1. Si: silicon with 2 C and 1 Ni added, and 1 Si removed, structure 217e10: PBEsol energy from the start -0.39 eV